Rh2O3(II)-type Cr2O3, transition: Néel | r2SCAN+U fit to orders | T_N^MF (total-energy mapping) 181 K | Curie-Weiss temperature from energy mapping 0.0 K | magnon bandwidth from energy mapping 45 meV | magnon speed from a fit to the energies of magnetic configurations 6.0 km s⁻¹ [measured: Cr2O3 (Al2O3 type, R-3c): Curie-Weiss temperature = -485 K]